{"compound": "InSnF₇", "space_group": "P2₁/c, No. 14", "method": "r2SCAN meta-GGA", "ε(0)": 7}
{"compound": "PdCrSnO₆", "space_group": "P4₂nm, No. 102", "method": "r2SCAN and PBEsol+U", "ε(0)": 25}
{"compound": "BaCuTe₂O₇", "space_group": "Ama2, No. 40", "method": "r2SCAN and HSE06", "ε(0)": 14}
{"compound": "Ga₂AlInP₄", "space_group": "Cm, No. 8", "method": "r2SCAN meta-GGA", "remark": "doubtful", "ε(0)": 12}
{"compound": "Ca₂SiSe₄", "space_group": "Ama2, No. 40", "method": "r2SCAN meta-GGA", "ε(0)": 12}
{"compound": "CaSc₂ZrO₆", "space_group": "R3, No. 146", "method": "r2SCAN+D3(BJ)", "ε(0)": 17}
{"compound": "TiVO₄", "space_group": "C2/m, No. 12", "method": "PBEsol+U", "ε(0)": 26}
{"compound": "CdCl2-type NiCl₂", "method": "DFT (PBE)", "ε(0)": 6}
{"compound": "Sc2GaAl3P6", "space_group": "P31m", "method": "r2SCAN+D3(BJ)-ATM", "ε(0)": 11}
{"compound": "GaAsO₄", "space_group": "C222₁, No. 20", "method": "r2SCAN+D3(BJ)-ATM", "ε(0)": 5}
{"compound": "ZnCdO₄", "space_group": "P2₁/c, No. 14", "method": "DFT (PBEsol)", "ε(0)": 11}
{"compound": "AgRu(SO₄)₂", "space_group": "C2/m, No. 12", "method": "r2SCAN and HSE06", "ε(0)": 8}
{"compound": "Ga₂AlBN₄", "space_group": "P4̄2m, No. 111", "method": "SOGGA", "ε(0)": 10}
{"compound": "AgZnGaSe₃", "space_group": "Cm, No. 8", "method": "r2SCAN and r2SCAN+rVV10", "ε(0)": 10}
{"compound": "CsNaBr2", "space_group": "R-3m", "system": "at 3 GPa", "method": "r2SCAN meta-GGA", "ε(0)": 5}
{"compound": "CsNaMg2SbAs", "space_group": "Imm2", "method": "DFT (PBEsol)", "remark": "doubtful", "ε(0)": 15}